r2SCAN run on CaPbC4N4S4 (C2) finished: minimum optical phonon frequency ω_min at the Γ point (imaginary modes negative) = 43.03 cm-1
EAM (force field) run on monoclinic PtAu2 (C2/m), -1.2% uniaxial strain along [100] finished: minimum optical phonon frequency ω_min at the Γ point (imaginary modes negative) = 73.99 cm-1
r2SCAN+D3(BJ) run on HgBr2 (Cmc21), at 3 GPa finished: minimum optical phonon frequency ω_min at the Γ point (imaginary modes negative) = 26.06 cm-1
PET-OMat-S (machine-learned potential) run on monoclinic CoCu11 (C2/m) finished: minimum optical phonon frequency ω_min at the Γ point (imaginary modes negative) = 116.4 cm-1
PET-OMAD-S (machine-learned potential) run on tetragonal PtCuAsO (P4/nmm) finished: minimum optical phonon frequency ω_min at the Γ point (imaginary modes negative) = 26.50 cm-1
r2SCAN run on tetragonal Nb4Mo (I4/m) finished: minimum optical phonon frequency ω_min at the Γ point (imaginary modes negative) = 161.8 cm-1
r2SCAN run on rhombohedral Cu3Si2 (R-3m), +1.12% shear strain between [0001] and [1-100] finished: minimum optical phonon frequency ω_min at the Γ point (imaginary modes negative) = 86.97 cm-1
HSE06 run on tetragonal Hf2N2O (I4/mmm) finished: minimum optical phonon frequency ω_min at the Γ point (imaginary modes negative) = 170.6 cm-1
BEEF-vdW run on trigonal MgSnTe2 (P3m1) finished: minimum optical phonon frequency ω_min at the Γ point (imaginary modes negative) = 41.25 cm-1
MACE-MPA-0 (machine-learned potential) run on orthorhombic CsHO (Cmc21), +3% biaxial strain in the (001) plane finished: minimum optical phonon frequency ω_min at the Γ point (imaginary modes negative) = 45.69 cm-1
PBEsol run on Ag3AuSe2 (R32) finished: minimum optical phonon frequency ω_min at the Γ point (imaginary modes negative) = 19.29 cm-1
PET-MAD-S 1.6 (machine-learned potential) run on scheelite-type calcium tungstate, +2.25% shear strain between [110] and [001] finished: minimum optical phonon frequency ω_min at the Γ point (imaginary modes negative) = 86.02 cm-1
WC run on monoclinic Cu2HgSiSSe3 (Cm) finished: minimum optical phonon frequency ω_min at the Γ point (imaginary modes negative) = 10.97 cm-1
PBEsol run on tetragonal titanium orthosilicate (TiSiO4) (I-4m2) finished: minimum optical phonon frequency ω_min at the Γ point (imaginary modes negative) = 246.8 cm-1, direction-averaged optical dielectric constant = 5.007, zero-frequency electronic refractive index (directional average) = 2.238, optical birefringence (extraordinary minus ordinary) = 0.066
rev-vdW-DF2 run on rhombohedral HgCdSTe (R3m), -2% biaxial strain in the (0001) plane finished: minimum optical phonon frequency ω_min at the Γ point (imaginary modes negative) = 19.02 cm-1
r2SCAN run on cubic Mn2CoGa (F-43m), +0.8% biaxial strain in the (111) plane finished: minimum optical phonon frequency ω_min at the Γ point (imaginary modes negative) = 162.5 cm-1
PBEsol run on Zr4PdAg (Cmmm) finished: minimum optical phonon frequency ω_min at the Γ point (imaginary modes negative) = 34.79 cm-1
rev-vdW-DF2 run on CdI2-type silicon disulfide, at 1.5 GPa finished: minimum optical phonon frequency ω_min at the Γ point (imaginary modes negative) = 236.1 cm-1, Tr(κ_L)/3 at room temperature = 25.50 W/(m K), κ_L (⊥ c, 300 K) = 35.66 W/(m K), c-axis component of the lattice thermal conductivity tensor at room temperature = 5.167 W/(m K), κ_l,avg (300 K, no isotope scattering) = 25.92 W/(m K)
LDA run on cubic MgYPdAu (F-43m) finished: minimum optical phonon frequency ω_min at the Γ point (imaginary modes negative) = 69.22 cm-1
HSE06 run on trigonal RaCd2Sb2 (P-3m1), on the lattice of RaCd2As2 finished: minimum optical phonon frequency ω_min at the Γ point (imaginary modes negative) = 49.17 cm-1
HSE06 run on tetragonal CaAlAs (I4/mmm) finished: minimum optical phonon frequency ω_min at the Γ point (imaginary modes negative) = 25.81 cm-1
r2SCAN+rVV10 run on rhombohedral Sn2Ge3SeTe4 (R3m) finished: minimum optical phonon frequency ω_min at the Γ point (imaginary modes negative) = 34.02 cm-1
r2SCAN run on Cu2SnTe3 (Imm2), -0.8% biaxial strain in the (001) plane finished: minimum optical phonon frequency ω_min at the Γ point (imaginary modes negative) = 47.40 cm-1
EAM (force field) run on hexagonal WFe5 (P-62m) finished: minimum optical phonon frequency ω_min at the Γ point (imaginary modes negative) = 73.13 cm-1
PET-OMAD-S (machine-learned potential) run on NbTa2C2 (R-3m) finished: minimum optical phonon frequency ω_min at the Γ point (imaginary modes negative) = 88.20 cm-1
MACE-MPA-0+D3(BJ) (machine-learned potential) run on monoclinic C6H8N2O2 (P21/c), at 8 GPa finished: minimum optical phonon frequency ω_min at the Γ point (imaginary modes negative) = 83.64 cm-1
MEAM (force field) run on orthorhombic MnNi5 (Cmmm) finished: minimum optical phonon frequency ω_min at the Γ point (imaginary modes negative) = 181.3 cm-1
PET-MAD-S 1.6 (machine-learned potential) run on NiPtCu8 (P4/m) finished: minimum optical phonon frequency ω_min at the Γ point (imaginary modes negative) = 110.0 cm-1
PBEsol run on orthorhombic Ba2ScAlO5 (Imma) finished: minimum optical phonon frequency ω_min at the Γ point (imaginary modes negative) = 85.47 cm-1, direction-averaged optical dielectric constant = 4.166, zero-frequency electronic refractive index (directional average) = 2.041
MACE-MPA-0 (machine-learned potential) run on orthorhombic BaSrCdSb2 (Cmc21) finished: minimum optical phonon frequency ω_min at the Γ point (imaginary modes negative) = 45.36 cm-1
HSE06 run on monoclinic Ag3Mg2BiO6 (C2/m) finished: minimum optical phonon frequency ω_min at the Γ point (imaginary modes negative) = 77.93 cm-1
PET-MAD-S 1.6 (machine-learned potential) run on tetragonal TiNbPt6 (P4/mmm) finished: minimum optical phonon frequency ω_min at the Γ point (imaginary modes negative) = 78.50 cm-1